Calculated properties

Task: estimate the r2SCAN+rVV10 result for monoclinic LiTlDyCl₅ (C2/c, monoclinic).
Answer: hole effective mass at 18° from the normal to the bc plane 0.63 m₀, b-axis hole effective mass 2.4 m₀ and hole mass 18° off the c-axis 8.7 m₀

Task: estimate the r²SCAN result for CaAsP (Cc).
Answer: K_0 45 GPa

Q: What does r²SCAN give for LaMgAuSi2 (I-4m2)?
A: The V/N is 20.0 Å³ per atom.

Task: estimate the HSE06 result for Cd on Ga's site next to Zn on Ga's site in zinc-blende GaP (F-43m).
Answer: total magnetic moment in charge state 0 0 μB, total magnetic moment in charge state -1 1 μB and total magnetic moment in charge state -2 0 μB

Q: What does rev-vdW-DF2 give for AlB2-type HfB₂ (+3% uniaxial strain along [11-20])?
A: The lowest ω_opt(Γ) (< 0 if imaginary) is 425.7 cm^-1.

Task: estimate the SOGGA result for tetragonal YC2 (I4/mmm).
Answer: lowest ω_opt(Γ) (< 0 if imaginary) 347.4 cm^-1

Task: estimate the HSE06 result for cubic SrPbGe₂O₆ (Fm3̄m, cubic) (+1.5% uniaxial strain along [111]).
Answer: calculated smallest valence-to-conduction band gap at the same k-point 1.736 eV, E_strain 2.669 meV atom⁻¹ and uniaxial stress (+ tensile, − compressive) 5.428 GPa

Q: What does LAK give for K2Na3SiP3 (P21/c)?
A: The E_f is -0.53 eV per atom.